Calculated properties

Crystal; Symmetry; Theory; Total magnetic moment allowing for noncollinear order [μB per formula unit]
Co3FeF12; P-1; r2SCAN+U, by a search for non-collinear orders; 0.25
Na3Li2Fe3Zr4O15; P-62m, No. 189; r2SCAN, by a search for non-collinear orders; 0.00
Fe3Sc2GaO9; P-3c1, No. 165; r2SCAN+U, by a search for non-collinear orders; 0.00